Computed values

At the HSE06 with spin–orbit coupling level, Sb<sub>4</sub>SiTe<sub>7</sub> [P-3m1] shows a undoped Seebeck coefficient (600 K) of 80 μV/K. According to r²SCAN, Sr5InSi2 [I4/mcm] has a nearest neighbours (Si–Si) of 2.48 Å, a nearest neighbours (Sr–Si) of 3.27 Å and a nearest neighbours (Sr–In) of 3.58 Å. At the HSE level, yttrium barium cuprate [Pmmm] shows a computed band gap of 0.00 eV. According to r²SCAN, a (001)-oriented surface of Cu<sub>5</sub>Zn<sub>6</sub> [Immm] (11.3 Å slab) has a density of states within about 0.2 eV of the Fermi level of 0.277 states/eV per atom. According to r2SCAN with HSE06 band edges, crystalline IrRu on amorphous HfO2 with 2 O/nm² between them (remark: a learned potential made the glass; doubtful) has a hole barrier of 2.931 eV. According to r²SCAN, Nb<sub>6</sub>VCr [I4/mmm] has a field gradient Vzz (V) of -0.84 ×10²¹ V/m², a field gradient's asymmetry (V) of 0.00, a quadrupole coupling size (V) of 1.05 MHz, a highest NQR line (V) of 0.226 MHz, a field gradient Vzz (Cr) of 0.16 ×10²¹ V/m² and a field gradient's asymmetry (Cr) of 0.00. According to r²SCAN, Sc3SiC [Pm-3m] (wavelength: 365, thickness: 10) has a contrast of the reflectance between polarisations at 365 nm of 0 points. According to r²SCAN, BeHg2Se2Te [Imm2] has a lowest optical phonon at the zone centre (negative if imaginary) of 22.59 cm⁻¹.